Calculated properties

formula & system & functional & remark & net spin moment (charge +5) [μB] \\
\hline
monoclinic hafnium oxide & W-for-Hf substitution neighboring a C-for-O substitution & HSE06 & C_O–W_Hf(+5) has rearranged away from the named sites; C_O–W_Hf can rearrange into a lower defect & 1 \\